Simulation summary

With PBEsol, we obtain for W$_{2}$Si$_{3}$ (I4/mmm, No. 139) a ρλ along the c-axis of 12.20 10⁻¹⁶ Ω m².
With r2SCAN, we obtain for Ti$_{2}$VCN$_{2}$ (I4mm, No. 107) a ρλ along the c-axis of 20.31 10⁻¹⁶ Ω m².
With r2SCAN, we obtain for 9R metallic lithium (R-3m, No. 166) a ρλ along the c-axis of 9.652 10⁻¹⁶ Ω m² and a total energy with respect to the body-centered cubic phase of -2.68 meV atom⁻¹.
With PBE, we obtain for α-tungsten monocarbide a ρλ along the c-axis of 28.42 10⁻¹⁶ Ω m².
Calculations on NaTl-type lithium aluminide (ε$_{biax}$ = +2% in the (001) plane, all other strains zero) with r2SCAN yield a ρλ along the c-axis of 55.73 10⁻¹⁶ Ω m², an E$_{strain}$ of 4.295 meV atom⁻¹ and a mean in-plane stress σ$_{∥}$ (positive = tensile) of 2.054 GPa.
With PBEsol, we obtain for ordered Hf$_{0.5}$Zr$_{0.5}$C (P4/mmm, No. 123) a ρλ along the c-axis of 29.29 10⁻¹⁶ Ω m².
Calculations on LaRuGa (P4/nmm, No. 129) (lattice parameters set to LaRuSi values) with PBEsol yield a ρλ along the c-axis of 16.30 10⁻¹⁶ Ω m².
With r2SCAN, we obtain for BaRh$_{2}$P$_{2}$ (I4/mmm, No. 139) a ρλ along the c-axis of 17.96 10⁻¹⁶ Ω m².
Calculations on Hf$_{2}$Ge (I4/mcm, No. 140) with PBEsol yield a ρλ along the c-axis of 10.34 10⁻¹⁶ Ω m².
With r2SCAN, we obtain for Zr$_{2}$Ir (I4/mcm, No. 140) a ρλ along the c-axis of 14.21 10⁻¹⁶ Ω m².
With PBEsol, we obtain for L12 LaPd$_{3}$ (-1.2% biaxial strain parallel to (001)) a ρλ along the c-axis of 18.32 10⁻¹⁶ Ω m², an E$_{strain}$ of 2.382 meV atom⁻¹ and a mean in-plane stress σ$_{∥}$ (positive = tensile) of -2.087 GPa.
With r2SCAN, we obtain for hcp zirconium a ρλ along the c-axis of 11.69 10⁻¹⁶ Ω m².
Calculations on BaSi2 (P-3m1) (on the lattice of CaSi2) with r2SCAN yield a ρλ along the c-axis of 25.44 10⁻¹⁶ Ω m².
With PBEsol, we obtain for Ti$_{2}$Cd (I4/mmm, No. 139) (+0.8% biaxial strain parallel to (001)) a ρλ along the c-axis of 22.42 10⁻¹⁶ Ω m², an E$_{strain}$ of 1.155 meV atom⁻¹ and a mean in-plane stress σ$_{∥}$ (positive = tensile) of 1.198 GPa.
With r2SCAN, we obtain for LaAl$_{2}$Ge$_{2}$ (P-3m1, No. 164) a ρλ along the c-axis of 76.08 10⁻¹⁶ Ω m².
With WC, we obtain for Ag (Fm-3m) (+1.5% biaxial strain in the (001) plane, other dimensions held) a ρλ along the c-axis of 8.509 10⁻¹⁶ Ω m².